Calculated properties

According to optPBE-vdW, Ca2RuZn3 (space group R-3m) has an atomic volume of 19.2 Å³ per atom. At the r2SCAN level, Sc3ZrC2Se2 (space group P3m1) shows an orbital-resolved DOS at EF for Sc 3d (eV⁻¹ per Sc atom) of 0.49, an orbital-resolved DOS at EF for Zr 4d (eV⁻¹ per Zr atom) of 0.65, an orbital-resolved DOS at EF for C 2p (eV⁻¹ per C atom) of 0.062 and an orbital-resolved DOS at EF for Se 4p (eV⁻¹ per Se atom) of 0.054. According to r2SCAN, MgCoRhGa (space group F-43m) has a logarithmic derivative of the magnetic moment with respect to volume of 1.80 and a bulk modulus −V(∂P/∂V) of 136 GPa. According to HISS, La2InCd (space group P4/mmm) has a softest optical mode frequency at q = 0 (negative if unstable) of 78.98 1/cm. According to r2SCAN+rVV10, C4H10CdCl4F6N2 (space group C2/c) has an electron m* (∥ c) of 0.57 m_0, an electron effective mass along the b axis of 0.59 m_0 and a me* (⊥ bc) of 42 m_0. According to r2SCAN, GaAl(PO4)2 (space group C2) (remark: signs depend on the cell's orientation) has an electronic contribution to the electro-optic coefficient r61 of 0.29 pm/V, an electronic contribution to the electro-optic coefficient r32 of -0.13 pm/V, an electronic contribution to the electro-optic coefficient r63 of 0.19 pm/V, an electronic contribution to the electro-optic coefficient r12 of 0.29 pm/V, an electronic contribution to the electro-optic coefficient r41 of 0.19 pm/V and an electronic contribution to the electro-optic coefficient r43 of -0.13 pm/V. According to r2SCAN, Ta2Ir2AlSb (space group I-42d) has an elastic shear modulus of 87.5 GPa, an elastic modulus of 229 GPa, a Poisson's ratio (μ) of 0.31, a crystal density of 13.1 g/cc, a bulk modulus −V(∂P/∂V) of 199 GPa and a universal anisotropy factor AU of 0.09. According to r2SCAN+D3(BJ)-ATM, MgSc2SnO6 (space group P-3m1) has a formation energy per atom of -2.87 eV/atom.